First-principles data

K$_2$In(HF$_2$)S$_2$ (C222$_1$) by r2SCAN+rVV10 => unit cell volume 610.9 Å³, number of atoms in the cell 32